* C15H12N2O2S (P21): r²SCAN+rVV10 shifted to the HSE06 gap energy at which direct absorption first reaches 1 per micrometre 3.76 eV, calculated energy difference ΔE (absorption onset minus band gap) 0.06 eV, energy at which direct absorption first reaches 10 per micrometre 4.14 eV, absorption coefficient at 589 nm from direct transitions 0.00 per μm, ideal solar cell efficiency η (thickness L = 0.5 μm, direct absorption) 0.3 %
* RbOH·H2O (P21/c): r²SCAN shifted to the HSE06 gap energy at which direct absorption first reaches 1 per micrometre 6.42 eV, calculated energy difference ΔE (absorption onset minus band gap) 0.37 eV, energy at which direct absorption first reaches 10 per micrometre 7.55 eV, absorption coefficient at 589 nm from direct transitions 0.00 per μm, ideal solar cell efficiency η (thickness L = 0.5 μm, direct absorption) 0.0 %
* C4H12N12Na2O6 (C2/m): r²SCAN+rVV10 shifted to the HSE06 gap energy at which direct absorption first reaches 1 per micrometre 3.35 eV, calculated energy difference ΔE (absorption onset minus band gap) 0.01 eV, energy at which direct absorption first reaches 10 per micrometre 3.84 eV, absorption coefficient at 589 nm from direct transitions 0.00 per μm, ideal solar cell efficiency η (thickness L = 0.5 μm, direct absorption) 0.8 %
* Na2SO4·8H2O (P-1): r²SCAN+rVV10 shifted to the HSE06 gap energy at which direct absorption first reaches 1 per micrometre 7.74 eV, calculated energy difference ΔE (absorption onset minus band gap) 0.52 eV, energy at which direct absorption first reaches 10 per micrometre 9.04 eV, absorption coefficient at 589 nm from direct transitions 0.00 per μm, ideal solar cell efficiency η (thickness L = 0.5 μm, direct absorption) 0.0 %
* Sr2ZnNpO6 (C2/m): r²SCAN shifted to the HSE06 gap energy at which direct absorption first reaches 1 per micrometre 4.17 eV, calculated energy difference ΔE (absorption onset minus band gap) 0.40 eV, energy at which direct absorption first reaches 10 per micrometre 4.57 eV, absorption coefficient at 589 nm from direct transitions 0.00 per μm, ideal solar cell efficiency η (thickness L = 0.5 μm, direct absorption) 0.0 %
* Na3WF7 (Cm): r²SCAN+U shifted to the HSE06 gap energy at which direct absorption first reaches 1 per micrometre 7.05 eV, calculated energy difference ΔE (absorption onset minus band gap) 3.28 eV, energy at which direct absorption first reaches 10 per micrometre 7.70 eV, absorption coefficient at 589 nm from direct transitions 0.00 per μm, ideal solar cell efficiency η (thickness L = 0.5 μm, direct absorption) 0.0 %
* orthorhombic YbF3: r²SCAN shifted to the HSE06 gap energy at which direct absorption first reaches 1 per micrometre 6.40 eV, calculated energy difference ΔE (absorption onset minus band gap) 0.07 eV, energy at which direct absorption first reaches 10 per micrometre 13.35 eV, absorption coefficient at 589 nm from direct transitions 0.00 per μm, ideal solar cell efficiency η (thickness L = 0.5 μm, direct absorption) 0.0 %
* Gd3ZnAlS7 (P63): r²SCAN shifted to the HSE06 gap energy at which direct absorption first reaches 1 per micrometre 3.46 eV, calculated energy difference ΔE (absorption onset minus band gap) 0.23 eV, energy at which direct absorption first reaches 10 per micrometre 3.85 eV, absorption coefficient at 589 nm from direct transitions 0.00 per μm, ideal solar cell efficiency η (thickness L = 0.5 μm, direct absorption) 1.4 %
* Na3GdBr3Cl3 (R3): r²SCAN+rVV10 shifted to the HSE06 gap energy at which direct absorption first reaches 1 per micrometre 5.79 eV, calculated energy difference ΔE (absorption onset minus band gap) 0.27 eV, energy at which direct absorption first reaches 10 per micrometre 7.03 eV, absorption coefficient at 589 nm from direct transitions 0.00 per μm, ideal solar cell efficiency η (thickness L = 0.5 μm, direct absorption) 0.0 %
* monazite-type LaAsO4: r²SCAN shifted to the HSE06 gap energy at which direct absorption first reaches 1 per micrometre 6.70 eV, calculated energy difference ΔE (absorption onset minus band gap) 0.35 eV, energy at which direct absorption first reaches 10 per micrometre 6.96 eV, absorption coefficient at 589 nm from direct transitions 0.00 per μm, ideal solar cell efficiency η (thickness L = 0.5 μm, direct absorption) 0.0 %
* Ba7Ti(BO3)6 (R-3): r²SCAN shifted to the HSE06 gap energy at which direct absorption first reaches 1 per micrometre 4.38 eV, calculated energy difference ΔE (absorption onset minus band gap) 0.02 eV, energy at which direct absorption first reaches 10 per micrometre 4.44 eV, absorption coefficient at 589 nm from direct transitions 0.00 per μm, ideal solar cell efficiency η (thickness L = 0.5 μm, direct absorption) 0.0 %
* La2MgTiO6 (C2/m): r²SCAN shifted to the HSE06 gap energy at which direct absorption first reaches 1 per micrometre 5.06 eV, calculated energy difference ΔE (absorption onset minus band gap) 0.09 eV, energy at which direct absorption first reaches 10 per micrometre 5.19 eV, absorption coefficient at 589 nm from direct transitions 0.00 per μm, ideal solar cell efficiency η (thickness L = 0.5 μm, direct absorption) 0.0 %
* Al4B6O15 (R3): r²SCAN shifted to the HSE06 gap energy at which direct absorption first reaches 1 per micrometre 8.22 eV, calculated energy difference ΔE (absorption onset minus band gap) 0.46 eV, energy at which direct absorption first reaches 10 per micrometre 9.04 eV, absorption coefficient at 589 nm from direct transitions 0.00 per μm, ideal solar cell efficiency η (thickness L = 0.5 μm, direct absorption) 0.0 %
* (NH4)2Mn3(P2O7)2·2H2O (P21/c): r²SCAN+U+rVV10 shifted to the HSE06 gap energy at which direct absorption first reaches 1 per micrometre 6.31 eV, calculated energy difference ΔE (absorption onset minus band gap) 1.19 eV, energy at which direct absorption first reaches 10 per micrometre 8.24 eV, absorption coefficient at 589 nm from direct transitions 0.00 per μm, ideal solar cell efficiency η (thickness L = 0.5 μm, direct absorption) 0.0 %
* Mg30MnCrO32 (P4/mmm): r²SCAN+U shifted to the HSE06 gap energy at which direct absorption first reaches 1 per micrometre 4.82 eV, calculated energy difference ΔE (absorption onset minus band gap) 2.10 eV, energy at which direct absorption first reaches 10 per micrometre 7.02 eV, absorption coefficient at 589 nm from direct transitions 0.00 per μm, ideal solar cell efficiency η (thickness L = 0.5 μm, direct absorption) 0.2 %
* C7H5N3OS (P21/c): r²SCAN+rVV10 shifted to the HSE06 gap energy at which direct absorption first reaches 1 per micrometre 3.38 eV, calculated energy difference ΔE (absorption onset minus band gap) 0.02 eV, energy at which direct absorption first reaches 10 per micrometre 3.45 eV, absorption coefficient at 589 nm from direct transitions 0.00 per μm, ideal solar cell efficiency η (thickness L = 0.5 μm, direct absorption) 1.8 %
* C9H12N2O3 (P-1): r²SCAN+rVV10 shifted to the HSE06 gap energy at which direct absorption first reaches 1 per micrometre 4.52 eV, calculated energy difference ΔE (absorption onset minus band gap) 0.00 eV, energy at which direct absorption first reaches 10 per micrometre 4.55 eV, absorption coefficient at 589 nm from direct transitions 0.00 per μm, ideal solar cell efficiency η (thickness L = 0.5 μm, direct absorption) 0.0 %
* Cs3BeCl5 (I4/mcm): r²SCAN+rVV10 shifted to the HSE06 gap energy at which direct absorption first reaches 1 per micrometre 6.81 eV, calculated energy difference ΔE (absorption onset minus band gap) 0.11 eV, energy at which direct absorption first reaches 10 per micrometre 7.59 eV, absorption coefficient at 589 nm from direct transitions 0.00 per μm, ideal solar cell efficiency η (thickness L = 0.5 μm, direct absorption) 0.0 %
* CaNb2F12 (C2): r²SCAN+rVV10 shifted to the HSE06 gap energy at which direct absorption first reaches 1 per micrometre 7.72 eV, calculated energy difference ΔE (absorption onset minus band gap) 0.05 eV, energy at which direct absorption first reaches 10 per micrometre 7.85 eV, absorption coefficient at 589 nm from direct transitions 0.00 per μm, ideal solar cell efficiency η (thickness L = 0.5 μm, direct absorption) 0.0 %
* La3RhO6 (R-3): r²SCAN shifted to the HSE06 gap energy at which direct absorption first reaches 1 per micrometre 3.37 eV, calculated energy difference ΔE (absorption onset minus band gap) 0.10 eV, energy at which direct absorption first reaches 10 per micrometre 3.95 eV, absorption coefficient at 589 nm from direct transitions 0.00 per μm, ideal solar cell efficiency η (thickness L = 0.5 μm, direct absorption) 1.4 %
* BaLa2NiO5 (Immm): r²SCAN+U shifted to the HSE06 gap energy at which direct absorption first reaches 1 per micrometre 4.46 eV, calculated energy difference ΔE (absorption onset minus band gap) 0.94 eV, energy at which direct absorption first reaches 10 per micrometre 4.97 eV, absorption coefficient at 589 nm from direct transitions 0.00 per μm, ideal solar cell efficiency η (thickness L = 0.5 μm, direct absorption) 0.0 %
* NaInAl2Br8 (P-3m1): r²SCAN+rVV10 shifted to the HSE06 gap energy at which direct absorption first reaches 1 per micrometre 4.69 eV, calculated energy difference ΔE (absorption onset minus band gap) 0.44 eV, energy at which direct absorption first reaches 10 per micrometre 4.83 eV, absorption coefficient at 589 nm from direct transitions 0.00 per μm, ideal solar cell efficiency η (thickness L = 0.5 μm, direct absorption) 0.0 %
* EuAl4S7 (Pmn21): r²SCAN shifted to the HSE06 gap energy at which direct absorption first reaches 1 per micrometre 3.63 eV, calculated energy difference ΔE (absorption onset minus band gap) 0.29 eV, energy at which direct absorption first reaches 10 per micrometre 6.46 eV, absorption coefficient at 589 nm from direct transitions 0.00 per μm, ideal solar cell efficiency η (thickness L = 0.5 μm, direct absorption) 1.0 %
* C24H42Br2N2S2Si2 (P-1): r²SCAN+rVV10 shifted to the HSE06 gap energy at which direct absorption first reaches 1 per micrometre 3.48 eV, calculated energy difference ΔE (absorption onset minus band gap) 0.07 eV, energy at which direct absorption first reaches 10 per micrometre 3.48 eV, absorption coefficient at 589 nm from direct transitions 0.00 per μm, ideal solar cell efficiency η (thickness L = 0.5 μm, direct absorption) 0.6 %